Simulation summary

B4C (Cm) was studied in DFT (r2SCAN), where its S_vib at 50 K equals 0.0 J/(mol K), its S_vib at 100 K equals 1.5 J/(mol K), its S_vib at 200 K equals 10.5 J/(mol K), its S_vib at 298 K equals 25.5 J/(mol K), its S_vib at 600 K equals 77.5 J/(mol K) and its S_vib at 1000 K equals 131.0 J/(mol K). Experiment gives B4C (R-3m) a standard entropy of 6.482 cal/(mol K) (298.15 K).
Within DFT (r2SCAN), zirconium disulfide (ZrS2) (P21/m) is found to have a S_vib at 50 K of 5.4 J/(mol K), a S_vib at 100 K of 21.0 J/(mol K), a S_vib at 200 K of 54.3 J/(mol K), a S_vib at 298 K of 79.8 J/(mol K), a S_vib at 600 K of 129.0 J/(mol K) and a S_vib at 1000 K of 166.8 J/(mol K). Experimentally, ZrS2 (P-3m1) has a standard entropy of 18.7 cal/(mol K) (298 K).
alpha-diplatinum silicide (Pt2Si) was studied in DFT (r2SCAN), where its S_vib at 50 K equals 11.1 J/(mol K), its S_vib at 100 K equals 33.9 J/(mol K), its S_vib at 200 K equals 71.4 J/(mol K), its S_vib at 298 K equals 97.5 J/(mol K), its S_vib at 600 K equals 147.6 J/(mol K) and its S_vib at 1000 K equals 185.1 J/(mol K).
silver metaborate (AgBO2) (Cc) was studied in DFT (r2SCAN), where its S_vib at 50 K equals 17.6 J/(mol K), its S_vib at 100 K equals 38.0 J/(mol K), its S_vib at 200 K equals 68.8 J/(mol K), its S_vib at 298 K equals 92.0 J/(mol K), its S_vib at 600 K equals 144.0 J/(mol K) and its S_vib at 1000 K equals 189.2 J/(mol K).
Within DFT (r2SCAN), Y6ZrO12 (R-3) is found to have a S_vib at 50 K of 17 J/(mol K), a S_vib at 100 K of 82 J/(mol K), a S_vib at 200 K of 243 J/(mol K), a S_vib at 298 K of 384 J/(mol K), a S_vib at 600 K of 678 J/(mol K) and a S_vib at 1000 K of 912 J/(mol K).
CuFeP2O7 (P1) was studied in r2SCAN+U, where its S_vib at 50 K equals 19 J/(mol K), its S_vib at 100 K equals 57 J/(mol K), its S_vib at 200 K equals 135 J/(mol K), its S_vib at 298 K equals 200 J/(mol K), its S_vib at 600 K equals 350 J/(mol K) and its S_vib at 1000 K equals 478 J/(mol K).
Within DFT (r2SCAN), CdZr4(PO4)6 (R-3) is found to have a S_vib at 50 K of 52 J/(mol K), a S_vib at 100 K of 172 J/(mol K), a S_vib at 200 K of 413 J/(mol K), a S_vib at 298 K of 616 J/(mol K), a S_vib at 600 K of 1085 J/(mol K) and a S_vib at 1000 K of 1491 J/(mol K).
Within r2SCAN+U+rVV10, CrSiF6·4H2O (P21/c) is found to have a S_vib at 50 K of 28 J/(mol K), a S_vib at 100 K of 84 J/(mol K), a S_vib at 200 K of 200 J/(mol K), a S_vib at 298 K of 300 J/(mol K), a S_vib at 600 K of 534 J/(mol K) and a S_vib at 1000 K of 736 J/(mol K).
Within DFT (r2SCAN), lanthanum arsenate (LaAsO4) (I41/a) is found to have a S_vib at 50 K of 8.4 J/(mol K), a S_vib at 100 K of 31.8 J/(mol K), a S_vib at 200 K of 81.0 J/(mol K), a S_vib at 298 K of 121.8 J/(mol K), a S_vib at 600 K of 210.0 J/(mol K) and a S_vib at 1000 K of 282.0 J/(mol K).
Within DFT (r2SCAN), La4MnOSe6 (P63mc) is found to have a S_vib at 50 K of 71 J/(mol K), a S_vib at 100 K of 190 J/(mol K), a S_vib at 200 K of 362 J/(mol K), a S_vib at 298 K of 474 J/(mol K), a S_vib at 600 K of 678 J/(mol K) and a S_vib at 1000 K of 830 J/(mol K).
iron(II,III) oxide (Fe3O4) (Cmcm) was studied in r2SCAN+U, where its S_vib at 50 K equals 6.3 J/(mol K), its S_vib at 100 K equals 29.4 J/(mol K), its S_vib at 200 K equals 85.4 J/(mol K), its S_vib at 298 K equals 135.8 J/(mol K), its S_vib at 600 K equals 243.6 J/(mol K) and its S_vib at 1000 K equals 329.0 J/(mol K). In experiments on Fe3O4 (magnetite, Fd-3m), the standard entropy is 146.4 J/(mol K) (298.15 K).
Within DFT (r2SCAN), Zr6Pd7Al16 (Fm-3m) is found to have a S_vib at 50 K of 52 J/(mol K), a S_vib at 100 K of 215 J/(mol K), a S_vib at 200 K of 542 J/(mol K), a S_vib at 298 K of 792 J/(mol K), a S_vib at 600 K of 1267 J/(mol K) and a S_vib at 1000 K of 1630 J/(mol K).
Within r2SCAN+U, FeSc(AsO4)2 (I-4m2) is found to have a S_vib at 50 K of 10 J/(mol K), a S_vib at 100 K of 48 J/(mol K), a S_vib at 200 K of 140 J/(mol K), a S_vib at 298 K of 218 J/(mol K), a S_vib at 600 K of 391 J/(mol K) and a S_vib at 1000 K of 534 J/(mol K).
Mg2Al2Te2Se3 (P-3m1) was studied in r2SCAN+rVV10, where its S_vib at 50 K equals 42.3 J/(mol K), its S_vib at 100 K equals 116.1 J/(mol K), its S_vib at 200 K equals 231.3 J/(mol K), its S_vib at 298 K equals 311.4 J/(mol K), its S_vib at 600 K equals 461.7 J/(mol K) and its S_vib at 1000 K equals 575.1 J/(mol K).
Within r2SCAN+rVV10, CuScTe2 (C2/m) is found to have a S_vib at 50 K of 23.2 J/(mol K), a S_vib at 100 K of 63.6 J/(mol K), a S_vib at 200 K of 122.0 J/(mol K), a S_vib at 298 K of 160.0 J/(mol K), a S_vib at 600 K of 228.0 J/(mol K) and a S_vib at 1000 K of 278.8 J/(mol K).
Mg3MnSe4 (Pmn21) was studied in r2SCAN+rVV10, where its S_vib at 50 K equals 36.8 J/(mol K), its S_vib at 100 K equals 96.8 J/(mol K), its S_vib at 200 K equals 198.4 J/(mol K), its S_vib at 298 K equals 268.8 J/(mol K), its S_vib at 600 K equals 403.2 J/(mol K) and its S_vib at 1000 K equals 503.2 J/(mol K).
Within DFT (r2SCAN), conichalcite calcium copper arsenate hydroxide (CaCu(AsO4)(OH)) is found to have a S_vib at 50 K of 9.0 J/(mol K), a S_vib at 100 K of 39.6 J/(mol K), a S_vib at 200 K of 106.2 J/(mol K), a S_vib at 298 K of 162.0 J/(mol K), a S_vib at 600 K of 285.3 J/(mol K) and a S_vib at 1000 K of 388.8 J/(mol K).
knebelite (MnFeSiO4) was studied in r2SCAN+U, where its S_vib at 50 K equals 6.3 J/(mol K), its S_vib at 100 K equals 29.4 J/(mol K), its S_vib at 200 K equals 81.9 J/(mol K), its S_vib at 298 K equals 126.7 J/(mol K), its S_vib at 600 K equals 227.5 J/(mol K) and its S_vib at 1000 K equals 310.8 J/(mol K).
Within DFT (r2SCAN), Ba2Gd(BO3)2Cl (P21/m) is found to have a S_vib at 50 K of 34 J/(mol K), a S_vib at 100 K of 100 J/(mol K), a S_vib at 200 K of 208 J/(mol K), a S_vib at 298 K of 288 J/(mol K), a S_vib at 600 K of 457 J/(mol K) and a S_vib at 1000 K of 599 J/(mol K).
Ca4Se3S (P4/mmm) was studied in r2SCAN+rVV10, where its S_vib at 50 K equals 20.0 J/(mol K), its S_vib at 100 K equals 81.6 J/(mol K), its S_vib at 200 K equals 188.8 J/(mol K), its S_vib at 298 K equals 261.6 J/(mol K), its S_vib at 600 K equals 396.8 J/(mol K) and its S_vib at 1000 K equals 497.6 J/(mol K).
Within r2SCAN+rVV10, Ag2BiInS4 (Pmn21) is found to have a S_vib at 50 K of 72.8 J/(mol K), a S_vib at 100 K of 146.4 J/(mol K), a S_vib at 200 K of 253.6 J/(mol K), a S_vib at 298 K of 326.4 J/(mol K), a S_vib at 600 K of 460.8 J/(mol K) and a S_vib at 1000 K of 561.6 J/(mol K).
C6H7NS (Pc) was studied in r2SCAN+rVV10, where its S_vib at 50 K equals 18 J/(mol K), its S_vib at 100 K equals 45 J/(mol K), its S_vib at 200 K equals 94 J/(mol K), its S_vib at 298 K equals 138 J/(mol K), its S_vib at 600 K equals 261 J/(mol K) and its S_vib at 1000 K equals 392 J/(mol K).
MnCr2F8 (I-42m) was studied in r2SCAN+U, where its S_vib at 50 K equals 12 J/(mol K), its S_vib at 100 K equals 53 J/(mol K), its S_vib at 200 K equals 150 J/(mol K), its S_vib at 298 K equals 232 J/(mol K), its S_vib at 600 K equals 403 J/(mol K) and its S_vib at 1000 K equals 538 J/(mol K).
Within DFT (r2SCAN), SrMg(SO4)2 (R-3) is found to have a S_vib at 50 K of 16 J/(mol K), a S_vib at 100 K of 59 J/(mol K), a S_vib at 200 K of 143 J/(mol K), a S_vib at 298 K of 212 J/(mol K), a S_vib at 600 K of 372 J/(mol K) and a S_vib at 1000 K of 510 J/(mol K).